Calculated properties

At the r2SCAN+rVV10 level, trigonal BaCaNi3 [P3m1] shows a Ca quadrupolar coupling constant CQ (absolute value) of 1.53 MHz and a highest-frequency Ca NQR line of 0.329 MHz.